Calculated properties

crystal & symmetry & functional & remark & energy of mixing from Au3Ag and Ni3Ag in the Pmm2 structure [meV/atom] \\
\hline
intermetallic NiAu$_{2}$Ag & No. 8 & DFT-r2SCAN & doubtful & 64.60 \\